Formula & Symmetry & Functional & Remark & Energy of formation [eV/atom] \\
\hline
tetragonal Sn2RbBr5 & I4/mcm, no. 140 & DFT-LDA & - & -1.0 \\
cubic PdMn & Pm-3m, no. 221 & r²SCAN & - & -0.5 \\
monoclinic TiUNa2N4 & P2/m, no. 10 & r²SCAN & - & -1.2 \\
tetragonal GaNi2Co & P4/mmm, no. 123 & HSE & doubtful & -0.3 \\
tetragonal NiWTi2 & P4/mmm, no. 123 & HSE & - & -0.2 \\
tetragonal CuRb2HCl6 & I4/mmm, no. 139 & r2SCAN+rVV10 & - & -1.3 \\
triclinic Li3Co3P4O16 & P1, no. 1 & r2SCAN+U & - & -2.1 \\
trigonal VNpCsI6 & P312, no. 149 & r2SCAN+U & - & -1.3 \\